Sr3ScRu2O9 (space group P-3m1)
functional: r2SCAN meta-GGA
V_zz(Sc): -0.21 ×10²¹ V/m²
electric field gradient asymmetry η at the scandium nucleus: 0.00
magnitude of the Sc quadrupole coupling constant: 1.14 MHz
frequency of the uppermost Sc NQR line: 0.244 MHz

Na2Li2NiTeO6 (space group C2, monoclinic)
functional: r2SCAN+U shifted to the HSE06 gap
index of refraction at 589 nm for light polarized perpendicular to the ab-plane: 1.79
refractive index for 589 nm light polarised parallel to the b-axis: 1.82
refractive index at 589 nm in a direction 3° from the a axis: 1.84

Sr4V2O4(Se2O5)(SeO3)4 (space group Fdd2, orthorhombic)
functional: r2SCAN shifted to the HSE06 gap
refractive index n_a at 589 nm: 1.94
refractive index for 589 nm light polarised parallel to the b-axis: 1.92
real part of the refractive index for E ∥ c at 589 nm: 1.92

RbCuTeBr6 (space group C2, monoclinic)
functional: HSE06 hybrid DFT
theoretical lowest direct bandgap: 2.38 eV
theoretical E_gap with SO coupling: 2.04 eV
theoretical lowest direct energy gap with spin–orbit effects: 2.10 eV

MgIrGa4 (space group Pmma)
functional: r2SCAN meta-GGA
bulk modulus: 97 GPa

Sb2OSe2 (space group C2/m, monoclinic)
functional: r2SCAN+rVV10
E_above_hull: 6 meV/atom
cohesive energy: 3.44 eV/atom
mass density: 5.80 g cm⁻³
ΔH_f (incl. SOC): -0.658 eV/atom

ZrRuSi (space group P-62m, hexagonal), +4.5% uniaxial strain along [11-20], other dimensions held
functional: r2SCAN meta-GGA
electronic DOS in a window of about ±0.2 eV centered on the Fermi energy: 0.459 states/eV per atom
ΔE vs. the undeformed cell: 31.23 meV/atom
uniaxial stress σ (positive in tension): 13.41 GPa

Pt5Zn2Si (space group Pbam)
functional: r2SCAN meta-GGA
mean Bader atomic volume of platinum: 17.5 Å3
mean Bader atomic volume of zinc: 9.7 Å3
mean Bader atomic volume of silicon: 8.3 Å3